Simulation summary

## NH4I3 in Pnma
r2SCAN+rVV10 results
theoretical minimum direct band gap: 2.04 eV
theoretical band gap with SOC: 1.78 eV

## ZnInPSe in R3m
HSE results
theoretical minimum direct band gap: 1.72 eV

## KYMo2O8 in P-3m1
HSE results
theoretical minimum direct band gap: 5.56 eV
theoretical band gap with SOC: 5.53 eV

## KNbSe2 in P63/mmc
HSE results
theoretical minimum direct band gap: 1.43 eV

## V3O6(AsO4) in P-4m2
HSE results
theoretical minimum direct band gap: 3.03 eV
theoretical band gap with SOC: 3.03 eV

## Lu2ZnO4 in C2/m
GW (G0W0 from r2SCAN) results
theoretical minimum direct band gap: 4.98 eV
quasi-particle pole strength at the valence band top: 0.78
quasiparticle renormalization factor Z at the CBM: 0.84
theoretical band gap with SOC: 4.93 eV
theoretical minimum vertical band gap in the presence of SOC: 4.93 eV

## TlSrCeCl6 in P-31c
HSE results
theoretical minimum direct band gap: 4.83 eV

## V3SeI7 in P1
HSE results
theoretical minimum direct band gap: 1.45 eV

## Ag2ThBr8 in C2/m
HSE results
theoretical minimum direct band gap: 2.72 eV
theoretical band gap with SOC: 2.69 eV
theoretical minimum vertical band gap in the presence of SOC: 2.69 eV

## BeC4O4·4H2O in Cmcm
r2SCAN+rVV10 results
theoretical minimum direct band gap: 3.50 eV

## C5H13ClN2O in P21
HSE results
theoretical minimum direct band gap: 6.79 eV
theoretical band gap with SOC: 6.74 eV

## monoclinic ZnWO4, r2SCAN-optimized structure
mBJ results
theoretical minimum direct band gap: 4.12 eV

## TiCF7 in P2
r2SCAN+U+rVV10 results
theoretical minimum direct band gap: 4.74 eV

## NaGa3Te5 in R32
HSE results
theoretical minimum direct band gap: 1.89 eV
theoretical band gap with SOC: 1.60 eV
theoretical minimum vertical band gap in the presence of SOC: 1.65 eV

## Rb2PdBi2 in Cmcm
HSE results
theoretical minimum direct band gap: 1.06 eV
theoretical band gap with SOC: 0.62 eV
theoretical minimum vertical band gap in the presence of SOC: 1.04 eV

## Cs3Sn2I7 in I4/mmm
HSE results
theoretical minimum direct band gap: 1.09 eV